DFT results

formula & symmetry & theory & result \\
\hline
UAsTe & P4/nmm & DFT-PBEsol & cell volume V (Z = 2) 143.3 Å³; volume per atom 23.89 Å³ \\
Ni$_{2}$K$_{3}$F$_{8}$ & Pmma & r2SCAN+U & cell volume V (Z = 2) 382.5 Å³ \\